{"compound": "Ti5VRu6", "space_group": "Immm", "method": "r2SCAN", "unit cell volume [Å³]": 341.3, "number of atoms in the cell": 24, "volume per atom [Å³]": 14.22}